Computed values

compound & symmetry & theory & formation energy [eV/atom] \\
\hline
BaSr2Pb3S6 & C2/m, no. 12 & r2SCAN+SOC & -1.50 \\
PdInAgCu & P4mm, no. 99 & HSE & -0.17 \\